First-principles data

tetragonal Ni₂MnIn (#139) by r²SCAN + SOC -> spin contribution to the magnetization 1.05 T [expt.: Ni2MnIn (Fm-3m): saturation moment per atom = 1.1 μB]